Computed values

Crystal & Symmetry & Functional & Formation energy [eV/atom] \\
\hline
Ag$_2$AuInBr$_6$ & R3 & r2SCAN+rVV10 & -0.55 \\